Compound, Space group, Method, Result
AgPdLu2, No. 123, vdW-DF2, cell volume V 92.38 Å³; number of formula units Z 1
Ni2PtGe, No. 119, MACE-MPA-0 (machine-learned potential), cell volume V (Z = 2) 102.1 Å³
Co3Ni4Sn4, P3m1, PBEsol, cell volume V 154.7 Å³; number of formula units Z 1
Y2Pt2Ga3, C2/m, SevenNet-l3i5 (machine-learned potential), cell volume V 272.3 Å³; number of formula units Z 2; volume per atom 19.45 Å³
Al2GaLiO5, No. 46, r²SCAN, cell volume V 375.1 Å³; number of atoms in the cell 36
AsSeCl, No. 156, PBEsol+D3, cell volume V (Z = 1) 69.82 Å³; volume per atom 23.27 Å³
CaCd3Cl8, R-3m, r²SCAN+rVV10, "cell volume V (hexagonal axes, Z = 3) 912.2 Å³"
PbSn2ZnS4, Pmm2, r²SCAN, cell volume V 192.5 Å³; number of formula units Z 1
GaErO3, No. 185, HSE06, cell volume V (30 atoms) 360.0 Å³
ZnFeO(BO3), Pmc21, r²SCAN+U, cell volume V (28 atoms) 271.6 Å³
LaSn2, I41/amd, r²SCAN, cell volume V (12 atoms) 371.9 Å³
Sn3S2Se4, No. 146, PBE+D3(BJ), "cell volume V (hexagonal axes, 27 atoms) 660.5 Å³"